## Yb₂Fe₃Si₅ (P4/mnc, No. 128)
r2SCAN meta-GGA results
average atomic basin volume of ytterbium from Bader analysis: 14.1 Å^3
average atomic basin volume of iron from Bader analysis: 12.7 Å^3
average atomic basin volume of silicon from Bader analysis: 15.6 Å^3